Simulation summary

According to PBEsol, PbHgTe2 [C2/m] has a volume of the conventional unit cell (Z = 6) of 722.5 Å³.
At the r2SCAN level, ScAl2GaN4 [Pmm2] shows a cell volume V of 92.81 Å³ and a number of formula units Z of 1.
At the PBEsol level, Zr2GaC [R3m] shows a unit cell volume (hexagonal axes, Z = 3) of 199.3 Å³.
At the r2SCAN level, BaHBr2 [Pm] shows a cell volume of 243.9 Å³, a number of formula units Z of 2 and a volume per atom of 30.49 Å³.
At the r2SCAN level, GaBN2 [P3m1] shows a unit cell volume of 103.6 Å³ and a number of atoms in the cell of 12.
At the PBE level, LuCo2P2 [I4/mmm] shows a unit cell volume (Z = 4) of 270.2 Å³.
At the PET-OMAD-S (machine-learned potential) level, Nb3Rh2Cu2Al [Pmm2] shows a unit cell volume (Z = 1) of 118.7 Å³.
According to r2SCAN+U, Cs2KVF6 [R-3m] has a volume of the conventional unit cell (hexagonal axes) of 555.0 Å³, a number of formula units Z of 3 and a volume per atom of 18.50 Å³.
At the r2SCAN+rVV10 level, CsTl2F3 [Pmc21] shows a unit cell volume (Z = 2) of 278.0 Å³.
At the r2SCAN level, Li2AuSn [F-43m] shows a unit cell volume of 271.8 Å³ and a number of atoms in the cell of 16.
According to PW91, WP [P-6m2] has a conventional cell volume (2 atoms) of 29.65 Å³.
At the MACE-MPA-0 (machine-learned potential) level, Ti2RhAl3 [Pmm2] shows a unit cell volume (12 atoms) of 184.7 Å³.